Calculated properties

WC gives MgLa2SiO6 (space group I4/m) a volume of the unit cell (Z = 2) of 221.1 Å³ and a volume per atom of 11.05 Å³.

r2SCAN+D3(BJ) predicts that Ge2H7N3O2 (space group P-1) has a volume of the unit cell (Z = 2) of 297.1 Å³.

DFT-r2SCAN predicts that B2 CdAg has a volume of the unit cell (Z = 1) of 37.51 Å³ and a volume per atom of 18.76 Å³.

r2SCAN+rVV10 predicts that Ga4Ru (space group Im-3m) has a volume of the unit cell (10 atoms) of 182.7 Å³.

MACE-MPA-0 (machine-learned potential) predicts that tin monophosphide (SnP) (space group P-3m1) (remark: doubtful: it relaxed to a cell whose proportions differ from the given one's by over 8%) has a volume of the unit cell of 100.5 Å³, a number of atoms in the cell of 4 and a volume per atom of 25.14 Å³.

PET-MAD-S 1.6 (machine-learned potential) gives KBrCl6 (space group C2/m) a volume of the unit cell of 505.1 Å³ and a number of atoms in the cell of 16.

DFT-r2SCAN gives SnLu3B (space group Pm-3m) a volume of the unit cell of 114.5 Å³, a number of atoms in the cell of 5 and a volume per atom of 22.89 Å³.

r2SCAN+U predicts that SnMn3O6 (space group Pc) has a volume of the unit cell of 218.2 Å³ and a number of atoms in the cell of 20.